## Ta4MnFe in P4/nmm
r2SCAN with spin-orbit coupling, self-consistent results
self-consistent anisotropy constant K in r2SCAN: 0.99 MJ/m³
self-consistent anisotropy energy per magnetic atom in r2SCAN: 0.297 meV